DFT results

orthorhombic Cs₃BiTe₃ (space group Cmce), treated as non-magnetic / r2SCAN+rVV10 / mean atomic volume 51.6 Å3/atom
orthorhombic La₂Ag₃AuSi₄ (space group C222), P = 3 GPa / BEEF-vdW / mean atomic volume 19.5 Å3/atom
triclinic Mg₃Al₃N₅ (space group P1) / HSE06 hybrid DFT / mean atomic volume 11.2 Å3/atom
orthorhombic Ti₂VPt (space group Ama2) / r2SCAN meta-GGA / mean atomic volume 15.2 Å3/atom